Simulation summary

r²SCAN run on Mn2PbAs2 (I4/mmm, tetragonal) finished: unit cell volume (Z = 2) = 216.1 Å³
r²SCAN+U run on BaFeSi4O10 (P21212, orthorhombic) finished: cell volume (Z = 2) = 453.4 Å³
r²SCAN run on PuCuSbH (P3m1) finished: unit-cell volume (Z = 1) = 71.16 Å³
r²SCAN run on SrO (strontium oxide) (P63/mmc, hexagonal) finished: cell volume (4 atoms) = 68.07 Å³
PBE run on YCo4Ni2Ga6 (Immm, orthorhombic) finished: cell volume (26 atoms) = 356.5 Å³
vdW-DF2 run on CsTlIn2Cl4 (P2/m, monoclinic) finished: cell volume V (Z = 1) = 304.0 Å³
PBEsol run on CrAu8 (I4/mmm, tetragonal) finished: cell volume V (Z = 2) = 301.9 Å³, volume per atom = 16.77 Å³
PBEsol run on Fr4ZnP2 (R-3m, rhombohedral) finished: conventional cell volume (hexagonal axes) = 895.5 Å³, number of atoms in the cell = 21
optPBE-vdW run on NaScS2 (R-3m, rhombohedral) finished: volume of the unit cell (hexagonal axes, 12 atoms) = 244.2 Å³
PBEsol run on Pt2HfGe2 (I4/mmm, tetragonal) finished: unit-cell volume = 170.3 Å³, number of atoms in the cell = 10, volume per atom = 17.03 Å³
r²SCAN+rVV10 run on CsSc2O2N (P-3m1) finished: unit cell volume = 85.68 Å³, number of atoms in the cell = 6
LDA run on MgTi (Cmme, orthorhombic) finished: unit cell volume = 146.0 Å³, number of atoms in the cell = 8